| formula | symmetry | system | functional | result |
|---|---|---|---|---|
| Na4OIBr | I4mm, tetragonal | - | DFT-HSE06 | calculated Eg (direct) 3.56 eV; calculated Eg (with SOC) 3.52 eV; calculated direct gap Eg,dir with spin-orbit coupling included 3.52 eV |
| Ba5Ru2O9Br2 | P63/mmc, hexagonal | - | DFT-r2SCAN | electron effective mass m* 3.80 m0 |
| quaternary Heusler MnCoNiSn | F-43m, cubic | - | DFT-r2SCAN | shear elastic modulus 78 GPa; E 201 GPa |
| Y3Pd4Sn4 | Immm, orthorhombic | - | DFT-r2SCAN | plasma frequency ωp 2.99 eV; Fermi velocity vF (rms) 3.43 ×10⁵ m/s; bulk resistivity × electron mean free path 20.8 ×10⁻¹⁶ Ω m²; minimum plasma energy ħω_p 2.87 eV; largest principal value of ωp 3.19 eV; electrical resistivity times electron mean free path (ρ·λ) for transport along the best axis 19.3 ×10⁻¹⁶ Ω m² |
| wurtzite GaN | P63mc | Cd on Ga's site next to Mn on Ga's site | DFT-HSE06 | total magnetic moment in charge state +1 2 Bohr magnetons; total magnetic moment in charge state 0 3 Bohr magnetons; total magnetic moment in charge state -1 4 Bohr magnetons; total magnetic moment in charge state -2 5 Bohr magnetons |
| Cr4BiSe8 | R-3m, rhombohedral | aluminum atom occupying a chromium lattice site (site 1 of 2), 1 in every 8 substituted | DFT (LDA) | near-Fermi-level density of states (DOS, window half-width ≈ 0.4 eV) 0.510 states/eV per atom; DOS spin polarization near EF 75.79 %; total spin magnetic moment of the cell 19.15 Bohr magnetons; highest spin moment of any atom 2.933 Bohr magnetons |
| chalcopyrite ZnSiP2 | - | - | r2SCANh | cell volume per atom 19 Å³/atom |
| CsSbF6 | R-3, rhombohedral | oxygen atom occupying a fluorine lattice site, in the growth limit that most favours this defect | r2SCAN with HSE06 band edges | formation energy for EF in the middle of the band gap 2.01 eV |